Compound, Symmetry, System, Theory, Remark, Result
TlLuTe2, R-3m, Tl_i defect, r²SCAN+rVV10 with HSE06 band edges, -, (+1/0) donor level above the valence band 0.77 eV; (+1/0) donor level below the conduction band 0.19 eV
AgCu2PS4, Pmn2_1, V_Ag defect, HSE06 hybrid DFT, -, (0/-1) acceptor level above the valence band 0.11 eV; (0/-1) acceptor level below the conduction band 2.31 eV
Lu3AlO6, Cmc2_1, H_i defect, r²SCAN with HSE06 band edges, -, (+1/-1) transition level above the valence band 3.31 eV; (+1/-1) transition level below the conduction band 2.48 eV
RbMoO3(IO3), Pna21, "S on O's site, site 4a at 0.22 0.39 0.68", HSE06 hybrid DFT, further charges may be stable, (+4/0) transition level above the valence band 1.96 eV; (+4/0) transition level below the conduction band 1.79 eV
ScAlCO, P6_3mc, B_C defect, r²SCAN with HSE06 band edges, -, (0/-1) acceptor level above the valence band 0.83 eV; (0/-1) acceptor level below the conduction band 1.34 eV
Al2Sn(BO3)2F2, I41/amd, O on F's site, HSE06 hybrid DFT, further charges may be stable, (0/-1) acceptor level above the valence band 1.49 eV; (0/-1) acceptor level below the conduction band 3.84 eV
PdGeSeS2, C2/m, V_Ge defect, r²SCAN+rVV10 with HSE06 band edges, -, (+2/+1) double donor level above the valence band 0.67 eV; (+2/+1) double donor level below the conduction band 1.37 eV; (+1/0) donor level above the valence band 0.70 eV; (+1/0) donor level below the conduction band 1.34 eV
gallium(III) arsenide, -, Mo_i defect, DD-RSH-CAM, -, (+2/+1) double donor level above the valence band 0.52 eV; (+2/+1) double donor level below the conduction band 1.01 eV; (+1/0) donor level above the valence band 0.98 eV; (+1/0) donor level below the conduction band 0.55 eV
Y3ScO6, Ia-3, Ni_Sc defect, HSE06 hybrid DFT, -, (-1/-2) double acceptor level above the valence band 4.68 eV; (-1/-2) double acceptor level below the conduction band 0.69 eV
Ba2MgGa2P4, C2/m, Fe_Mg defect, HSE06 hybrid DFT, -, (+3/+2) triple donor level above the valence band 0.04 eV; (+3/+2) triple donor level below the conduction band 0.87 eV
Ca3Al2As4, C2/c, "Tm_Ca defect, site 4e at 0 0.1 0.25", r²SCAN with HSE06 band edges, 4f levels left out, (+1/0) donor level above the valence band 1.58 eV; (+1/0) donor level below the conduction band 0.15 eV
Sr2InNbO6, P2_1/c, "F_O defect, site 4e at 0.26 0.73 0.46", r²SCAN with HSE06 band edges, further charges may be stable, (+1/0) donor level above the valence band 4.25 eV; (+1/0) donor level below the conduction band 1.03 eV